| Formula | Symmetry | System | Method | Remark | Result | experiment |
|---|---|---|---|---|---|---|
| cubic NbAu3Te4 | P-43m, no. 215 | tellurium-site vacancy | HSE06 | - | ε(0/-1) − E_v 1.01 eV; E_c − ε(0/-1) 0.56 eV; ε(-1/-2) − E_v 1.40 eV; E_c − ε(-1/-2) 0.18 eV | - |
| diamond cubic Si | Fd-3m | Ir on Si's site | r2SCAN with HSE06 band edges | - | ε(+1/0) − E_v 0.54 eV; E_c − ε(+1/0) 0.60 eV; ε(0/-1) − E_v 0.95 eV; E_c − ε(0/-1) 0.20 eV | Si (Fd-3m): defect level below the conduction band 0.62 eV (for Ir, donor, substitutional, DLTS), defect level below the conduction band 0.24 eV (for Ir, acceptor, substitutional, DLTS) |
| orthorhombic Ta3NaO8 | Ibam, no. 72 | oxygen-site vacancy, Wyck. 16k, x/a = 0.19, y/b = 0.36, z/c = 0.3 | HSE06 | further charges may be stable | ε(+2/+1) − E_v 3.69 eV; E_c − ε(+2/+1) 0.54 eV | - |
| orthorhombic In2Ba2O5 | - | substitutional potassium impurity at the barium site | DD-RSH-CAM | further charges may be stable | ε(0/-1) − E_v 0.84 eV; E_c − ε(0/-1) 2.42 eV | - |
| corundum-type Nb2Mg4O9 | - | interstitial hydrogen | HSE06 | - | ε(+1/-1) − E_v 3.90 eV; E_c − ε(+1/-1) 1.37 eV | - |
| orthorhombic Hg2MgS3 | Cmc2_1, no. 36 | substitutional aluminum impurity at the magnesium site | r2SCAN+rVV10 with HSE06 band edges | - | ε(+1/0) − E_v 1.74 eV; E_c − ε(+1/0) 0.01 eV | - |
| orthorhombic SnSr2S4 | Ama2, no. 40 | tin-on-sulfur antisite defect, Wyckoff position 8c at (0.05, 0.27, 0.16) | r2SCAN+rVV10 with HSE06 band edges | - | ε(+3/+2) − E_v 0.57 eV; E_c − ε(+3/+2) 3.04 eV; ε(+2/0) − E_v 2.16 eV; E_c − ε(+2/0) 1.45 eV; ε(0/-1) − E_v 2.50 eV; E_c − ε(0/-1) 1.10 eV | - |
| X1 phase Y2SiO5 | - | substitutional iron impurity at the yttrium site, 4e (0.03, 0.13, 0.23) | HSE06 | - | ε(+2/+1) − E_v 0.22 eV; E_c − ε(+2/+1) 6.30 eV; ε(+1/0) − E_v 0.40 eV; E_c − ε(+1/0) 6.12 eV; ε(0/-1) − E_v 2.99 eV; E_c − ε(0/-1) 3.53 eV | - |
| Bi10Mo3O24 | C2 | Mo on Bi's site, site 4c at 0.24 0.48 0.81 | HSE06 | From another starting structure this defect rearranged the whole cell, so a lower form exists, its energies are upper limits, and its levels may be wrong | ε(-1/-2) − E_v 3.37 eV; E_c − ε(-1/-2) 0.44 eV | - |
| hexagonal CuY3GeS7 | P6_3, no. 173 | yttrium-site vacancy | HSE06 | - | ε(+3/+2) − E_v 0.10 eV; E_c − ε(+3/+2) 2.76 eV; ε(+2/+1) − E_v 0.17 eV; E_c − ε(+2/+1) 2.69 eV; ε(+1/-2) − E_v 0.73 eV; E_c − ε(+1/-2) 2.13 eV | - |
| monoclinic Ga4MgO7 | C2/c, no. 15 | substitutional fluorine impurity at the oxygen site, 8f site at (0.1, 0.24, 0.61) | r2SCAN with HSE06 band edges | - | ε(+1/-1) − E_v 4.08 eV; E_c − ε(+1/-1) 0.42 eV | - |
| 1:2 ordered perovskite Ta2MgBa3O9 | - | substitutional iron impurity at the magnesium site | r2SCAN with HSE06 band edges | further charges may be stable | ε(+3/+1) − E_v 1.10 eV; E_c − ε(+3/+1) 3.75 eV; ε(+1/0) − E_v 3.06 eV; E_c − ε(+1/0) 1.80 eV; ε(0/-1) − E_v 4.42 eV | - |